Calculated properties

CaZrGeO5 (P-1), holes by r2SCAN + SOC → thermopower S with 1e+18 carriers/cm³ at 900 K 822 μV/K, thermopower S with 1e+19 carriers/cm³ at 900 K 623 μV/K, thermopower S with 1e+20 carriers/cm³ at 900 K 425 μV/K, thermopower S with 1e+21 carriers/cm³ at 900 K 226 μV/K
Ga4SiO8 (C2/m), at a temperature of 600 K by DFT-r2SCAN → frequency at which the normalised accumulated lattice thermal conductivity reaches 50% 87 cm⁻¹, frequency at which the normalised accumulated lattice thermal conductivity reaches 90% 255 cm⁻¹
PbSnSeTe (P2/m) by vdW-DF2 → formation enthalpy -0.49 eV/atom
CdZn3S2Se2 (Cm), (010) slab, slab thickness = 9.9 Å by r2SCAN+D4 → surface energy γ 0.54 J/m2
4H-SiC channel with a Hf0.8Al0.2O1.38N0.35 dielectric by r2SCAN with hybrid band edges (remark: a learned potential made the glass; this method failed a lab check: barrier for electrons) → CBO (Hf0.8Al0.2O1.38N0.35 relative to 4H-SiC) 0.655 eV
sodium oxide (Fm-3m) by DFT-r2SCAN → shear modulus 35 GPa, modulus of elasticity in tension 85 GPa
K4TlF5 (Immm) by DFT-r2SCAN → mean Bader atomic volume of potassium 19.5 Å³, mean Bader atomic volume of thallium 28.7 Å³, mean Bader atomic volume of fluorine 17.5 Å³
BaCuAmS3 (Cmcm) by DFT-HSE06 → calculated bandgap 1.17 eV